ordered crystalline indium gallium zinc oxide, diffusion of interstitial S, q=+2 by r2SCAN => migration barrier (along [0 1 0]) 1.34 eV, upper bound on the migration barrier (within the (0 0 1) plane) 1.63 eV, upper bound on the migration barrier (in all three dimensions) 2.49 eV
zinc-blende gallium monophosphide, diffusion of interstitial As, q=+1 by RPA+ on HSE06's orbitals => migration barrier (in all three dimensions) 0.84 eV
Sr$_2$IrPd$_3$Sn$_4$ [P$\bar{4}$m2, #115], Sr vacancy hopping, path: the easiest by r2SCAN on a learned potential's paths => migration barrier 2.54 eV
bixbyite diindium trioxide, In-vacancy-assisted migration of In-site B, q=-3 by RPA+ on HSE06's orbitals (remark: this method missed its lab check) => migration barrier (in all three dimensions) 2.30 eV